First-principles data

HgAsP (#160) by r²SCAN and r²SCAN+rVV10 (remark: signs depend on the cell's orientation) → Pockels coefficient r33 -1.38 pm/V, Pockels coefficient r51 -1.31 pm/V, Pockels coefficient r22 0.98 pm/V, Pockels coefficient r13 -0.78 pm/V
erbium silver telluride ErAgTe₂ (#113) by r²SCAN and r²SCAN+rVV10 (remark: signs depend on the cell's orientation) → Pockels coefficient r41 1.16 pm/V, Pockels coefficient r63 0.23 pm/V
barium magnesium zirconium sulfide Ba₂MgZrS₅ (#36) by r²SCAN and r²SCAN+rVV10 (remark: signs depend on the cell's orientation) → Pockels coefficient r51 2.14 pm/V, Pockels coefficient r13 1.29 pm/V, Pockels coefficient r33 0.78 pm/V, Pockels coefficient r23 0.40 pm/V, Pockels coefficient r42 0.35 pm/V
LiSr4Si4N8F (P4nc) by r²SCAN (remark: signs depend on the cell's orientation) → Pockels coefficient r13 -0.54 pm/V, Pockels coefficient r51 -0.17 pm/V, Pockels coefficient r33 0.00 pm/V
BaAg₂GeS₄ (#23) by r²SCAN (remark: signs depend on the cell's orientation) → Pockels coefficient r52 4.41 pm/V, Pockels coefficient r41 4.24 pm/V, Pockels coefficient r63 2.49 pm/V
AgAlGeO4 (I-4) by r²SCAN (remark: signs depend on the cell's orientation) → Pockels coefficient r13 2.48 pm/V, Pockels coefficient r51 1.25 pm/V, Pockels coefficient r63 -0.42 pm/V, Pockels coefficient r41 -0.41 pm/V
CuAlP2Se6 (R3) by r²SCAN and r²SCAN+rVV10 (remark: signs depend on the cell's orientation) → Pockels coefficient r33 1.83 pm/V, Pockels coefficient r22 1.50 pm/V, Pockels coefficient r51 -0.44 pm/V, Pockels coefficient r13 -0.37 pm/V, Pockels coefficient r11 -0.23 pm/V, Pockels coefficient r41 -0.02 pm/V
Ti₃GeO₈ (#21) by r²SCAN (remark: signs depend on the cell's orientation) → Pockels coefficient r63 -6.55 pm/V, Pockels coefficient r41 -5.27 pm/V, Pockels coefficient r52 -3.48 pm/V
GaTe (R3m) by r²SCAN and r²SCAN+rVV10 (remark: signs depend on the cell's orientation) → Pockels coefficient r22 -2.37 pm/V, Pockels coefficient r33 1.38 pm/V, Pockels coefficient r51 0.37 pm/V, Pockels coefficient r13 0.30 pm/V
barium gallium aluminum oxide BaGaAlO₄ (#5) by r²SCAN (remark: signs depend on the cell's orientation) → Pockels coefficient r63 0.22 pm/V, Pockels coefficient r12 -0.16 pm/V
CuAu-type In₀.₅Ga₀.₅P by r²SCAN (remark: signs depend on the cell's orientation) → Pockels coefficient r51 1.87 pm/V, Pockels coefficient r13 1.79 pm/V
MgAl₂Te₂Se₂ (#5) by r²SCAN and r²SCAN+rVV10 (remark: signs depend on the cell's orientation) → Pockels coefficient r12 -2.33 pm/V, Pockels coefficient r43 2.21 pm/V, Pockels coefficient r61 -2.08 pm/V, Pockels coefficient r32 1.75 pm/V, Pockels coefficient r22 -0.43 pm/V, Pockels coefficient r52 -0.36 pm/V
As2O3 (P21) by r²SCAN and r²SCAN+rVV10 (remark: signs depend on the cell's orientation) → Pockels coefficient r43 -0.01 pm/V, Pockels coefficient r41 0.00 pm/V
wurtz-stannite Li₂CdSnS₄ by r²SCAN (remark: signs depend on the cell's orientation) → Pockels coefficient r33 2.27 pm/V, Pockels coefficient r23 -1.66 pm/V, Pockels coefficient r51 -1.20 pm/V, Pockels coefficient r42 -0.95 pm/V, Pockels coefficient r13 -0.68 pm/V
magnesium beryllium sulfide MgBe₂S₃ (#9) by r²SCAN (remark: signs depend on the cell's orientation) → Pockels coefficient r33 -0.78 pm/V, Pockels coefficient r11 0.31 pm/V, Pockels coefficient r21 -0.25 pm/V, Pockels coefficient r62 -0.22 pm/V, Pockels coefficient r42 0.10 pm/V, Pockels coefficient r51 0.10 pm/V
zirconium nickel aluminum antimonide Zr₂Ni₂AlSb (#122) by r²SCAN (remark: signs depend on the cell's orientation) → Pockels coefficient r41 -3.76 pm/V, Pockels coefficient r63 -3.63 pm/V